## Au8Zn2Al in C2/m
r2SCAN results
ρλ figure of merit along the worst transport axis: 14.3 ×10⁻¹⁶ Ω m²

## YCo in Pm-3m
r2SCAN results
shear modulus of elasticity: 49 GPa
Young's modulus: 121 GPa